First-principles data

HSE06+D3 predicts that D03 Fe3Ga [Fm-3m, no. 225] has a conventional cell volume of 198.2 Å³ and a number of formula units Z of 4.